{"formula": "orthorhombic Hf3MoZn2", "sg": "Cmmm", "xc": "r2SCAN", "unscreened free-electron (Drude) plasma energy [eV]": 2.77, "minimum unscreened ħω_p over polarizations [eV]": 2.28, "lowest bulk plasmon energy [eV]": 14.83, "solar absorptance at zero transmittance [%]": 46, "luminous transmittance of a 10 nm thick film [%]": 22, "energy width ΔE of the hyperbolic window [eV]": 0.00}
{"formula": "SrCu4Ga6", "sg": "P-6m2", "xc": "r2SCAN", "unscreened free-electron (Drude) plasma energy [eV]": 5.18, "minimum unscreened ħω_p over polarizations [eV]": 4.75, "lowest bulk plasmon energy [eV]": 13.36, "plasmonic figure of merit −ε′/ε″ at 633 nm": 0.69, "solar absorptance at zero transmittance [%]": 26, "luminous transmittance of a 10 nm thick film [%]": 17}
{"formula": "Y5Cu4Ag", "sg": "P4/mmm", "xc": "r2SCAN", "unscreened free-electron (Drude) plasma energy [eV]": 4.90, "minimum unscreened ħω_p over polarizations [eV]": 4.59, "lowest bulk plasmon energy [eV]": 11.92, "plasmonic figure of merit −ε′/ε″ at 633 nm": 0.56, "solar absorptance at zero transmittance [%]": 38, "luminous transmittance of a 10 nm thick film [%]": 51}
{"formula": "BaSrCuGe2Si", "sg": "Fmmm", "xc": "r2SCAN", "unscreened free-electron (Drude) plasma energy [eV]": 1.67, "minimum unscreened ħω_p over polarizations [eV]": 1.23, "lowest bulk plasmon energy [eV]": 11.98, "solar absorptance at zero transmittance [%]": 58, "luminous transmittance of a 10 nm thick film [%]": 30, "energy width ΔE of the hyperbolic window [eV]": 0.00}
{"formula": "monoclinic NiZr2Se6", "sg": "C2/m", "xc": "r2SCAN+rVV10", "unscreened free-electron (Drude) plasma energy [eV]": 2.18, "minimum unscreened ħω_p over polarizations [eV]": 0.39, "lowest bulk plasmon energy [eV]": 19.33, "solar absorptance at zero transmittance [%]": 64, "luminous transmittance of a 10 nm thick film [%]": 46, "energy width ΔE of the hyperbolic window [eV]": 0.32}
{"formula": "Fe4Co3", "sg": "R-3m", "xc": "r2SCAN", "unscreened free-electron (Drude) plasma energy [eV]": 6.78, "minimum unscreened ħω_p over polarizations [eV]": 6.62, "lowest bulk plasmon energy [eV]": 7.00, "plasmonic figure of merit −ε′/ε″ at 633 nm": 0.28, "solar absorptance at zero transmittance [%]": 35, "luminous transmittance of a 10 nm thick film [%]": 25}
{"formula": "orthorhombic Ta3Ru4Sn", "sg": "Pmmm", "xc": "r2SCAN", "unscreened free-electron (Drude) plasma energy [eV]": 4.38, "minimum unscreened ħω_p over polarizations [eV]": 2.33, "lowest bulk plasmon energy [eV]": 23.21, "solar absorptance at zero transmittance [%]": 45, "luminous transmittance of a 10 nm thick film [%]": 14, "energy width ΔE of the hyperbolic window [eV]": 0.36}
{"formula": "Y6AlS4", "sg": "Cmcm", "xc": "r2SCAN", "unscreened free-electron (Drude) plasma energy [eV]": 2.31, "minimum unscreened ħω_p over polarizations [eV]": 1.71, "lowest bulk plasmon energy [eV]": 15.11, "plasmonic figure of merit −ε′/ε″ at 633 nm": 0.52, "solar absorptance at zero transmittance [%]": 45, "luminous transmittance of a 10 nm thick film [%]": 46}
{"formula": "orthorhombic Pd2PtZn2", "sg": "Cmmm", "xc": "r2SCAN", "unscreened free-electron (Drude) plasma energy [eV]": 6.28, "minimum unscreened ħω_p over polarizations [eV]": 6.19, "plasmonic figure of merit −ε′/ε″ at 633 nm": 0.40, "solar absorptance at zero transmittance [%]": 37, "luminous transmittance of a 10 nm thick film [%]": 29, "energy width ΔE of the hyperbolic window [eV]": 0.00}
{"formula": "tetragonal MnAg3Au4", "sg": "I4/mmm", "xc": "r2SCAN", "unscreened free-electron (Drude) plasma energy [eV]": 7.54, "minimum unscreened ħω_p over polarizations [eV]": 6.78, "plasmonic figure of merit −ε′/ε″ at 633 nm": 1.7, "solar absorptance at zero transmittance [%]": 24, "luminous transmittance of a 10 nm thick film [%]": 42, "energy width ΔE of the hyperbolic window [eV]": 0.00}
{"formula": "monoclinic Y2Pd2Sn", "sg": "C2/c", "xc": "r2SCAN", "unscreened free-electron (Drude) plasma energy [eV]": 2.23, "minimum unscreened ħω_p over polarizations [eV]": 1.86, "lowest bulk plasmon energy [eV]": 12.48, "plasmonic figure of merit −ε′/ε″ at 633 nm": 0.29, "solar absorptance at zero transmittance [%]": 44, "luminous transmittance of a 10 nm thick film [%]": 34}
{"formula": "tetragonal Y5Ir4Zn", "sg": "P4/mmm", "xc": "r2SCAN", "unscreened free-electron (Drude) plasma energy [eV]": 3.69, "minimum unscreened ħω_p over polarizations [eV]": 2.96, "lowest bulk plasmon energy [eV]": 11.24, "plasmonic figure of merit −ε′/ε″ at 633 nm": 0.86, "solar absorptance at zero transmittance [%]": 37, "luminous transmittance of a 10 nm thick film [%]": 44}
{"formula": "orthorhombic BiGe2Te4", "sg": "Cmcm", "xc": "r2SCAN+rVV10", "unscreened free-electron (Drude) plasma energy [eV]": 2.72, "minimum unscreened ħω_p over polarizations [eV]": 2.17, "lowest bulk plasmon energy [eV]": 16.94, "plasmonic figure of merit −ε′/ε″ at 633 nm": 0.19, "solar absorptance at zero transmittance [%]": 36, "luminous transmittance of a 10 nm thick film [%]": 13}
{"formula": "hexagonal YPd2Ga3", "sg": "P6/mmm", "xc": "r2SCAN", "unscreened free-electron (Drude) plasma energy [eV]": 5.62, "lowest bulk plasmon energy [eV]": 14.17, "plasmonic figure of merit −ε′/ε″ at 633 nm": 0.19, "solar absorptance at zero transmittance [%]": 39, "luminous transmittance of a 10 nm thick film [%]": 32, "energy width ΔE of the hyperbolic window [eV]": 0.00}
{"formula": "tetragonal MgNiRh2", "sg": "I-4m2", "xc": "r2SCAN", "unscreened free-electron (Drude) plasma energy [eV]": 3.50, "minimum unscreened ħω_p over polarizations [eV]": 2.90, "plasmonic figure of merit −ε′/ε″ at 633 nm": 0.23, "solar absorptance at zero transmittance [%]": 31, "luminous transmittance of a 10 nm thick film [%]": 14, "energy width ΔE of the hyperbolic window [eV]": 0.00}
{"formula": "tetragonal Pd7AuAs2", "sg": "I4/mmm", "xc": "r2SCAN", "unscreened free-electron (Drude) plasma energy [eV]": 4.61, "minimum unscreened ħω_p over polarizations [eV]": 4.40, "plasmonic figure of merit −ε′/ε″ at 633 nm": 0.29, "solar absorptance at zero transmittance [%]": 37, "luminous transmittance of a 10 nm thick film [%]": 30, "energy width ΔE of the hyperbolic window [eV]": 0.00}
{"formula": "La4RuCu", "sg": "C2/c", "xc": "r2SCAN", "unscreened free-electron (Drude) plasma energy [eV]": 2.02, "minimum unscreened ħω_p over polarizations [eV]": 1.70, "lowest bulk plasmon energy [eV]": 11.18, "solar absorptance at zero transmittance [%]": 45, "luminous transmittance of a 10 nm thick film [%]": 27, "energy width ΔE of the hyperbolic window [eV]": 0.00}
{"formula": "La3Cu2Zn3", "sg": "Cmcm", "xc": "r2SCAN", "unscreened free-electron (Drude) plasma energy [eV]": 2.95, "minimum unscreened ħω_p over polarizations [eV]": 2.44, "lowest bulk plasmon energy [eV]": 12.17, "plasmonic figure of merit −ε′/ε″ at 633 nm": 0.44, "solar absorptance at zero transmittance [%]": 35, "luminous transmittance of a 10 nm thick film [%]": 25}
{"formula": "La5RuSn3", "sg": "P63/mcm", "xc": "r2SCAN", "unscreened free-electron (Drude) plasma energy [eV]": 1.68, "minimum unscreened ħω_p over polarizations [eV]": 1.31, "lowest bulk plasmon energy [eV]": 12.36, "solar absorptance at zero transmittance [%]": 48, "luminous transmittance of a 10 nm thick film [%]": 27, "energy width ΔE of the hyperbolic window [eV]": 0.00}
{"formula": "CaHfZrIr2", "sg": "I-4m2", "xc": "r2SCAN", "unscreened free-electron (Drude) plasma energy [eV]": 3.72, "minimum unscreened ħω_p over polarizations [eV]": 3.26, "lowest bulk plasmon energy [eV]": 13.43, "solar absorptance at zero transmittance [%]": 51, "luminous transmittance of a 10 nm thick film [%]": 33, "energy width ΔE of the hyperbolic window [eV]": 0.00}
{"formula": "RhAuGe2", "sg": "R-3m", "xc": "r2SCAN", "unscreened free-electron (Drude) plasma energy [eV]": 3.10, "minimum unscreened ħω_p over polarizations [eV]": 2.90, "solar absorptance at zero transmittance [%]": 49, "luminous transmittance of a 10 nm thick film [%]": 25, "energy width ΔE of the hyperbolic window [eV]": 0.00}
{"formula": "monoclinic Ag3SnSb", "sg": "P2_1/m", "xc": "r2SCAN", "unscreened free-electron (Drude) plasma energy [eV]": 5.62, "minimum unscreened ħω_p over polarizations [eV]": 5.12, "lowest bulk plasmon energy [eV]": 10.94, "plasmonic figure of merit −ε′/ε″ at 633 nm": 0.90, "solar absorptance at zero transmittance [%]": 26, "luminous transmittance of a 10 nm thick film [%]": 23}
{"formula": "hexagonal Zr4W3", "sg": "P6/mmm", "xc": "r2SCAN", "unscreened free-electron (Drude) plasma energy [eV]": 4.11, "minimum unscreened ħω_p over polarizations [eV]": 3.55, "lowest bulk plasmon energy [eV]": 9.73, "plasmonic figure of merit −ε′/ε″ at 633 nm": 0.03, "solar absorptance at zero transmittance [%]": 37, "luminous transmittance of a 10 nm thick film [%]": 14}
{"formula": "tetragonal BaRuZn2In", "sg": "P4/mmm", "xc": "r2SCAN", "unscreened free-electron (Drude) plasma energy [eV]": 3.72, "minimum unscreened ħω_p over polarizations [eV]": 3.53, "lowest bulk plasmon energy [eV]": 11.49, "interband transition threshold [eV]": 0.55, "solar absorptance at zero transmittance [%]": 60, "luminous transmittance of a 10 nm thick film [%]": 39}
{"formula": "YRh2Al10", "sg": "Cmcm", "xc": "r2SCAN", "unscreened free-electron (Drude) plasma energy [eV]": 2.70, "minimum unscreened ħω_p over polarizations [eV]": 2.24, "lowest bulk plasmon energy [eV]": 16.90, "solar absorptance at zero transmittance [%]": 38, "luminous transmittance of a 10 nm thick film [%]": 14, "energy width ΔE of the hyperbolic window [eV]": 0.00}
{"formula": "tetragonal Cr5Os", "sg": "P4/mmm", "xc": "r2SCAN", "unscreened free-electron (Drude) plasma energy [eV]": 2.87, "minimum unscreened ħω_p over polarizations [eV]": 2.28, "lowest bulk plasmon energy [eV]": 12.80, "solar absorptance at zero transmittance [%]": 44, "luminous transmittance of a 10 nm thick film [%]": 11, "energy width ΔE of the hyperbolic window [eV]": 0.00}
{"formula": "tetragonal ScZrGa", "sg": "I4mm", "xc": "r2SCAN", "unscreened free-electron (Drude) plasma energy [eV]": 3.69, "minimum unscreened ħω_p over polarizations [eV]": 2.42, "lowest bulk plasmon energy [eV]": 14.89, "plasmonic figure of merit −ε′/ε″ at 633 nm": 0.13, "solar absorptance at zero transmittance [%]": 43, "luminous transmittance of a 10 nm thick film [%]": 22}
{"formula": "cubic VTc", "sg": "Pm-3m", "xc": "r2SCAN", "unscreened free-electron (Drude) plasma energy [eV]": 5.47, "lowest bulk plasmon energy [eV]": 11.05, "solar absorptance at zero transmittance [%]": 36, "luminous transmittance of a 10 nm thick film [%]": 12, "interband ε_2 averaged over 800–2500 nm": 64}
{"formula": "tetragonal La2Ir4AsP3", "sg": "P-4m2", "xc": "r2SCAN", "unscreened free-electron (Drude) plasma energy [eV]": 3.28, "minimum unscreened ħω_p over polarizations [eV]": 2.51, "lowest bulk plasmon energy [eV]": 18.14, "solar absorptance at zero transmittance [%]": 51, "luminous transmittance of a 10 nm thick film [%]": 28, "energy width ΔE of the hyperbolic window [eV]": 0.00}
{"formula": "C54 titanium disilicide", "sg": "Fddd", "xc": "r2SCAN", "unscreened free-electron (Drude) plasma energy [eV]": 5.32, "minimum unscreened ħω_p over polarizations [eV]": 5.07, "lowest bulk plasmon energy [eV]": 19.50, "solar absorptance at zero transmittance [%]": 46, "luminous transmittance of a 10 nm thick film [%]": 23, "energy width ΔE of the hyperbolic window [eV]": 0.00, "experiment": "plasma energy 4.2 eV (optical)"}
{"formula": "hexagonal Ba2Pd12Si7", "sg": "P-6", "xc": "r2SCAN", "unscreened free-electron (Drude) plasma energy [eV]": 2.53, "minimum unscreened ħω_p over polarizations [eV]": 2.09, "lowest bulk plasmon energy [eV]": 15.47, "plasmonic figure of merit −ε′/ε″ at 633 nm": 0.38, "solar absorptance at zero transmittance [%]": 40, "luminous transmittance of a 10 nm thick film [%]": 31}
{"formula": "rhombohedral La4MgAgZn2", "sg": "R-3m", "xc": "r2SCAN", "unscreened free-electron (Drude) plasma energy [eV]": 3.06, "minimum unscreened ħω_p over polarizations [eV]": 2.97, "lowest bulk plasmon energy [eV]": 4.84, "width of the transparency window above the plasmon [eV]": 0.00, "plasmonic figure of merit −ε′/ε″ at 633 nm": 0.25, "solar absorptance at zero transmittance [%]": 39}